formula & space group & theory & remark & result \\
\hline
Rb$_3$K$_{11}$(Se$_3$)(PO$_4$)$_4$ & P1 & DFT-r2SCAN & - & net magnetic moment 0.00 μB per formula unit \\
NiCu$_5$SnGe & Pm & DFT-HSE06 & - & total magnetic moment 0.00 μB per formula unit \\
Ag2Ga & P-62m & DFT-r2SCAN & - & magnetic moment 0.00 μB per formula unit \\
ZnCrF7 & Imma & r²SCAN+U & the magnetic order is undecided & total magnetic moment 0.00 μB/formula unit \\
CdCo$_2$F$_6$ & P$\bar{3}$1m & LDA+U & other calculations of this phase find no net moment & total spin moment 6.00 μB/formula unit \\
Ba2CuIrO6 & I4/m & DFT-r2SCAN & - & magnetic moment per formula unit 0.00 μB \\
Na$_3$GdCl$_6$ & R$\bar{3}$ & DFT-r2SCAN & the magnetic order is undecided & total magnetic moment per formula unit 7.0 μB \\
Rb4BaOF4 & I4/m & DFT-r2SCAN & - & magnetic moment 0.00 μB/formula unit \\
Sr2SiSe4 & P21/m & DFT-r2SCAN & - & magnetic moment 0.00 μB/formula unit \\
Li$_3$PaU$_2$Se$_6$ & C2/m & DFT-r2SCAN & - & magnetic moment 0.00 μB per formula unit \\
AgMnSbO$_4$F$_2$ & Immm & r²SCAN+U+rVV10 & - & total magnetic moment 0.00 μB per formula unit \\
ZrRuP2 & Cmc21 & r²SCAN+rVV10 & - & magnetic moment 0.00 μB/formula unit \\
NbPdZn2 & Fm-3m & DFT-r2SCAN & - & total spin moment per formula unit 0.00 μB \\
Ba4La2Zn & I4/mmm & DFT-r2SCAN & - & total magnetic moment 0.00 μB per formula unit \\
CoPt4Pd & P4/mmm & DFT-HSE06 & - & net moment per formula unit 4.12 μB \\
LuRuCdH$_6$ & R3m & DFT-PBEsol & - & total spin moment 0.00 μB/formula unit \\
SrSi4O9 & Ama2 & DFT-r2SCAN & - & total magnetic moment 0.00 μB/formula unit \\
NdPd3H4 & Imm2 & r²SCAN+rVV10 & 4f moments left out & magnetic moment per formula unit 0.00 μB \\
YAgTe$_2$ & P3m1 & r²SCAN+rVV10 & - & magnetic moment 0.00 μB per formula unit \\
Mg2Fe3Al & R-3m & PBEsol+SOC & other calculations of this phase find no net moment & magnetic moment 5.69 μB/formula unit \\
Cs4BSe2I3 & P4/mmm & DFT-r2SCAN & - & net magnetic moment per f.u. 0.00 μ_B \\
NiZrF$_6$ & Fm$\bar{3}$m & PBE+U & other calculations of this phase find no net moment & total spin moment 2.0 μB/formula unit \\
CaNiO$_3$ & R$\bar{3}$ & r²SCAN+U & - & magnetic moment 0.00 μB/formula unit \\
Nb$_2$Fe$_3$Pt$_3$ & Pmmm & DFT-PBEsol & another spin order may be lower & magnetic moment per formula unit 3.50 μB \\
WMoPt$_2$ & P4/mmm & DFT-r2SCAN & - & total magnetic moment per formula unit 0.00 μB \\
Ti8ON3 & C2/m & DFT-r2SCAN & - & net magnetic moment 0.00 μB per formula unit \\
Rb$_3$Y$_3$PaSe$_8$ & R$\bar{3}$m & r²SCAN+rVV10 & - & net magnetic moment 0.00 μB/formula unit \\
Mn$_3$AlC & Pm$\bar{3}$m & DFT (LDA) & other calculations of this phase find no net moment & net moment 3.69 μB/formula unit \\
BaYZn$_3$GaO$_7$ & P6$_3$mc & DFT-r2SCAN & - & total magnetic moment 0.00 μB per formula unit \\
BCN & Amm2 & DFT-r2SCAN & - & total magnetic moment 0.00 μB per formula unit \\
Ag$_2$SnTe$_3$ & Cc & DFT-r2SCAN & - & total magnetic moment 0.00 μB/formula unit \\
BaRuGe & P4/nmm & r²SCAN+rVV10 & - & total magnetic moment 0.00 μB per formula unit \\